Simulation summary

Compound & Space group & System & Theory & Calculated VBM–CBM gap [eV] \\
\hline
Ga2ScAlO6 & C2/m & in the unit cell of Lu2ScAlO6 & hybrid DFT (HSE06) & 2.48 \\